When substitutional Pt on the Au site in AuLa₂Ge in P4/mmm (1 in 8) is calculated with AM05 (remark: doubtful: it includes the strain energy of another functional's geometry), the ΔE_sub is -0.4 eV.

We ran MS-B86bl on Sb substituting for P (next to 3 Mo and 3 W) in TaW2MoP4 in P3m1 (1 in 16) (remark: doubtful: it includes the strain energy of another functional's geometry) and found that its ΔE_sub is 2.7 eV.

We ran HSE06 hybrid DFT on substitutional Pd on the vanadium site in VTi₂O₆ in C222 (1 in 4) and found that its ΔE_sub is 6.6 eV.

When substitutional Cu on the Ti site in K2NiF4-type TiSr₂O₄ (1 in 5) is calculated with HSE06 hybrid DFT (remark: doubtful: it includes the strain energy of another functional's geometry), the ΔE_sub is 10.9 eV.

We ran HSE06 hybrid DFT on substitutional Zr on the Cu site (site 1 of 2) in kesterite SnZnCu₂S₄ (1 in 8) (remark: doubtful: it includes the strain energy of another functional's geometry) and found that its ΔE_sub is 0.8 eV.

When substitutional Sb on the Pt site in PtBaK₂O₄ in I4̄m2 (1 in 4) is calculated with PET-OMAD-S (machine-learned potential), the ΔE_sub is -3.1 eV.

When substitutional Si on the P site in ZnAgPO₄ in I4̄ (1 in 5) is calculated with r2SCAN+rVV10, the ΔE_sub is 0.6 eV.

We ran HSE06 hybrid DFT on N substituting for O (next to 2 Ge and 1 Ti) in TiGeO4 in Pmc21 (1 in 16) (remark: doubtful: it includes the strain energy of another functional's geometry) and found that its ΔE_sub is 4.9 eV.